First-principles data

Crystal; Space group; Case; Theory; Remark; Result
Be2Sn2AsP3; C2; -; r²SCAN; -; net moment 0.0 μB/atom
CdCu4Sc; F-43m; (110) plane strained biaxially by -2.4%; PBEsol; -; lowest optical phonon at the zone centre (negative if imaginary) 109.0 cm⁻¹
Mn4CuAlC2; P-6m2; -; r²SCAN; -; net moment 0.0 μB/atom
MgPTe3; C2/m; calculated at 300 K; r2SCAN+rVV10; -; "median speed (heat carriers along the best direction) 1.6 km/s; median lifetime (heat carriers along the best direction) 16 ps"
Sc2YN3; P-3m1; N self-interstitial; r2SCAN with HSE06 band edges; further charges may be stable; "unpaired electrons (charge +3) 0.00; unpaired electrons (charge +2) 1; unpaired electrons (charge +1) 2; unpaired electrons (charge 0) 1; unpaired electrons (charge -1) 0.00"
yttrium oxide fluoride; P2_1/c; O self-interstitial; r2SCAN with HSE06 band edges; -; "unpaired electrons (charge +2) 0.00; unpaired electrons (charge +1) 1; unpaired electrons (charge 0) 0.00; unpaired electrons (charge -2) 0.00"
rhenium dinitride; P4/mbm; -; r²SCAN; -; energy of formation 0.6 eV/atom
ZrGeO4; I41/a; -; PBE0; -; calculated band gap 6.6 eV
NaErS2O8; P2_1/m; calculated at 300 K; r²SCAN; -; "lattice thermal conductivity 1.8 W/(m K); isotopically pure lattice thermal conductivity 1.8 W/(m K); lattice thermal conductivity in 100 nm grains 1.5 W/(m K); lattice thermal diffusivity 0.80 mm²/s; isochoric heat capacity 2.19 MJ/(m³ K); heat capacity weighted anharmonic linewidth percent of frequency 4.1"
ScAs3S6; P2_1/m; -; r2SCAN+rVV10 and r2SCAN; -; "strongest infrared line 242 cm-1; strongest infrared line's intensity 1222 km/mol; total infrared intensity 6262 km/mol; highest polar longitudinal frequency 393 cm-1"
RhLiK2H6; P-3m1; -; r²SCAN; -; "energy above hull 0.0 meV/atom; cohesive energy 2.75 eV/atom; density 2.33 g/cm³"
GaCuFe; P6_3/mmc; -; r²SCAN; -; bulk modulus 142 GPa
SrCa2Se3; P-3m1; interstitial Se; r2SCAN+rVV10 with HSE06 band edges; -; "transition level above valence band (+2/+1) 0.06 eV; transition level below conduction band (+2/+1) 2.91 eV; transition level above valence band (+1/0) 0.36 eV; transition level below conduction band (+1/0) 2.61 eV"
Ba2Ge; Pnma; interstitial Li atom, Δμ at the growth limit of lowest defect ΔHf; r2SCAN with HSE06 band edges; -; "formation energy with Fermi level at valence band top (charge +1) 0.33 eV; formation energy with Fermi level at valence band top (charge 0) 0.64 eV"
GaIn6Zn; Amm2; -; r²SCAN; -; "electrons per atom (filled shells, Ga 4s) 1.4; band centre from the Fermi level (filled shells, Ga 4s) -5.18 eV; electrons per atom (filled shells, Ga 4p) 1.9; band centre from the Fermi level (filled shells, Ga 4p) -3.46 eV"
Sr2SiO4; Fddd; at 600 K; r²SCAN; -; "median free path (heat carriers) 8.8 nm; median speed (heat carriers) 2.7 km/s; median lifetime (heat carriers) 2.8 ps"